According to PBEsol, BaMg2Si2 (space group I4/mmm) has a unit cell volume of 232.2 Å³, a number of formula units Z of 2 and a volume per atom of 23.22 Å³.
According to SevenNet-l3i5 (machine-learned potential), AgCu (space group P4/mmm) has a unit cell volume (2 atoms) of 29.99 Å³.
At the r²SCAN level, tetragonal SbSeO (space group I4/mmm) shows a unit cell volume (12 atoms) of 230.7 Å³ and a volume per atom of 19.22 Å³.
At the r²SCAN level, tetragonal intermetallic Sc₂RuAg₃ (space group P4/mmm) shows a unit cell volume (6 atoms) of 106.9 Å³.
At the PET-OMat-S (machine-learned potential) level, Sc5AgAu4 (space group P4/mmm) shows a unit cell volume (10 atoms) of 198.4 Å³.
According to PET-OMAD-S (machine-learned potential), rhombohedral Sn₅Ge₂Si₃ (space group R3m) has a unit cell volume (hexagonal axes) of 824.9 Å³ and a number of formula units Z of 3.
At the PBE level, K2ZnZrO4 (space group F-43m) shows a unit cell volume (32 atoms) of 714.4 Å³.
According to PBE+D3, monoclinic indium sulfide (In₆S₇) (space group P2₁/m) has a unit cell volume (Z = 2) of 593.8 Å³.
According to PET-OMAD-S (machine-learned potential), Cd2ZnS2Se (space group P3m1) has a unit cell volume (Z = 1) of 143.3 Å³.
At the PET-OMat-S (machine-learned potential) level, CaHfN2 (space group R-3m) shows a unit cell volume (hexagonal axes, Z = 3) of 194.6 Å³.
According to r²SCAN, orthorhombic ruthenium niobium oxide (Ru₃Nb₅O₁₆) (space group Cmm2) has a unit cell volume of 545.8 Å³, a number of formula units Z of 2 and a volume per atom of 11.37 Å³.
At the optB86b-vdW level, Ni2Si (space group Fm-3m) shows a unit cell volume (12 atoms) of 148.1 Å³.
At the r²SCAN level, tetragonal silver zinc gold iodide (AgZnAuI₄) (space group I4̄) shows a unit cell volume of 506.7 Å³ and a number of atoms in the cell of 14.
At the r²SCAN level, CrVO4-type InPO₄ (space group Cmcm) shows a unit cell volume (24 atoms) of 291.4 Å³.
According to PBEsol, triclinic H₄MgCdO₄ (space group P1) has a unit cell volume of 87.58 Å³ and a number of formula units Z of 1.
At the r²SCAN level, rhombohedral Ba₃SrGa₃Al₃O₁₂Te (space group R3) shows a unit cell volume (hexagonal axes, 69 atoms) of 1355 Å³ and a volume per atom of 19.64 Å³.
According to PBEsol, triclinic cadmium silver scandium telluride (CdAgScTe₃) (space group P1) has a unit cell volume of 199.2 Å³ and a number of atoms in the cell of 6.
According to r²SCAN, cubic intermetallic Pt₂ZrIn (space group Fm3̄m) has a unit cell volume (Z = 4) of 289.3 Å³ and a volume per atom of 18.08 Å³.
According to r²SCAN, tetragonal intermetallic ScAuAg (space group I4mm) has a unit cell volume (Z = 2) of 110.4 Å³.
At the r²SCAN level, monoclinic magnesium silicide (Mg₅Si) (space group P2₁/m) shows a unit cell volume of 269.6 Å³ and a number of formula units Z of 2.
According to PBE, Mg3O(BO3)Br (space group R3m) has a unit cell volume (hexagonal axes, Z = 3) of 493.6 Å³ and a volume per atom of 18.28 Å³.
At the PBEsol level, tetragonal Hf₂ZrSiO₈ (space group I4̄2m) shows a unit cell volume of 251.2 Å³, a number of formula units Z of 2 and a volume per atom of 10.47 Å³.
According to r²SCAN, rhombohedral intermetallic La₄Zn₃ (space group R3̄m) has a unit cell volume (hexagonal axes) of 607.5 Å³, a number of atoms in the cell of 21 and a volume per atom of 28.93 Å³.
According to PBEsol, CsKCl2 (space group Cmcm) has a unit cell volume of 554.0 Å³ and a number of formula units Z of 4.